Crystal; Theory; CBO (MoSeS − MoSe2) [eV]
MoSeS/MoSe2 van der Waals heterostructure; r2SCAN+rVV10 with HSE06 band edges; -0.497